Calculated properties

Q: What does rev-vdW-DF2 give for Ti4Ta4Se3S in No. 107?
A: The density of states within about 0.4 eV of the Fermi level is 0.599 states/eV per atom.

Q: What does r²SCAN give for Ba2AgAu7 in No. 115?
A: The plasma frequency is 3.69 eV, the rms Fermi velocity is 7.43 ×10⁵ m/s, the resistivity times mean free path is 28.3 ×10⁻¹⁶ Ω m², the lowest plasma frequency is 2.69 eV, the highest plasma frequency is 4.10 eV and the resistivity times mean free path along best axis is 23.6 ×10⁻¹⁶ Ω m².

Task: estimate the r²SCAN result for L12 Cu3Ag.
Answer: shear modulus 44 GPa and Young's modulus 119 GPa

Q: What does r2SCAN with HSE06 band edges give for the oxygen self-interstitial (O_i) in InGaO3 II?
A: The unpaired electrons (charge +2) is 0.00, the unpaired electrons (charge +1) is 1, the unpaired electrons (charge 0) is 0.00 and the unpaired electrons (charge -2) is 0.00.

Q: What does r2SCAN+rVV10 with HSE06 band edges give for a film of Sr(111) on Li2O(111) (antifluorite structure)?
A: The electron barrier is 3.49 eV.

Q: What does r²SCAN give for L12 Pt3Cu?
A: The field gradient Vzz (Cu) is 0.00 ×10²¹ V/m².

Q: What does r²SCAN give for the (110) Ti4IrCu surface in No. 123 (slab thickness = 8.5 Å)?
A: The density of states within about 0.2 eV of the Fermi level is 0.903 states/eV per atom.

Task: estimate the r²SCAN result for VB in No. 141 (pressure: 10 GPa).
Answer: density of states within about 0.2 eV of the Fermi level 0.292 states/eV per atom

Q: What does HSE06 (on a learned potential's structures, which DFT didn't relax again where its forces were small, with any size correction from that potential's own relaxations, and in HSE06's lattice) give for ZnMnSi2O6 in No. 15 (remark: here with no correction for the supercell's size)?
A: The migration barrier for interstitial Cu along the easiest path, by HSE06 is 0.439 eV.

Q: What does isotropic Eliashberg theory in r2SCAN give for Zr7N8 in No. 225 (spin-orbit: if heavy)?
A: The superconducting temperature by isotropic Eliashberg theory is 3.5 K.

Q: What does HSE give for lithium on the cadmium site (LiCd) in Cu2CdSnS4 in No. 31?
A: The transition level above valence band (0/-1) is 0.07 eV and the transition level below conduction band (0/-1) is 1.06 eV.

Task: estimate the r²SCAN result for Y2VGa6 in No. 164.
Answer: field gradient Vzz (Ga) -5.33 ×10²¹ V/m², field gradient's asymmetry (Ga) 0.41, quadrupole coupling size (Ga) 22.0 MHz and highest NQR line (Ga) 11.3 MHz